First-principles data

| compound | space group | theory | Sommerfeld constant γ from r2SCAN [mJ/(mol K²)] |
|---|---|---|---|
| ZrMoN | No. 129 | r²SCAN with the coupling to phonons | 4.38 |